DFT results

Calculations on CaSe2 in I4/mcm with SOGGA11 yield a cell volume (Z = 4) of 291.6 Å³ and a volume per atom of 24.30 Å³.
Calculations on CoNi2Si6 in Immm with GFN1-xTB (tight binding) yield a unit cell volume (18 atoms) of 259.1 Å³.
Calculations on Zr2O in P-3m1 with DFT (PBEsol) yield a cell volume V of 47.16 Å³, a number of atoms in the cell of 3 and a volume per atom of 15.72 Å³.
Calculations on GeSiC in P3m1 with DFT (PBEsol) yield a conventional cell volume of 82.25 Å³ and a number of atoms in the cell of 6.
Calculations on Hg7S4Se3 in R3m with DFT (PBEsol) yield a volume of the unit cell (hexagonal axes, 42 atoms) of 1134 Å³.
Calculations on monoclinic double perovskite La2MgHfO6 with DFT (r2SCAN) yield a conventional cell volume of 263.0 Å³ and a number of formula units Z of 2.
With DFT (PBEsol), we obtain for Ga4BPAs4 in Imm2 a conventional cell volume of 403.1 Å³ and a number of atoms in the cell of 20.
With BLYP, we obtain for Ba2SiGeF12 in C2/m a volume of the conventional unit cell (32 atoms) of 469.7 Å³.
Calculations on K8Li6Be6SiF30 in Pm-3 with r2SCAN+rVV10 yield a cell volume of 807.3 Å³ and a number of formula units Z of 1.
With GFN1-xTB (tight binding), we obtain for TiO2 in Pnma (remark: doubtful: it relaxed to a cell whose proportions differ from the given one's by over 8%) a unit cell volume of 178.1 Å³ and a number of formula units Z of 4.
Calculations on rutile-type PdF2 in P42/mnm with DFT (r2SCAN) yield a unit-cell volume (Z = 2) of 84.24 Å³.
With DFT (PBE), we obtain for Cd2HgS2Se in P3m1 a unit cell volume of 165.6 Å³ and a number of atoms in the cell of 6.
Calculations on β-CsSiH3 with DFT (PBEsol) yield a cell volume V of 196.8 Å³ and a number of atoms in the cell of 10.
With HISS, we obtain for NbMoSi2C4 in P3m1 a unit-cell volume (8 atoms) of 93.99 Å³.
Calculations on Ta7Cr in I4/mmm with DFT (PBEsol) yield a unit cell volume of 270.1 Å³ and a number of atoms in the cell of 16.
With HSE06+D3, we obtain for SrH2S2 in P-3m1 a conventional cell volume of 111.1 Å³ and a number of formula units Z of 1.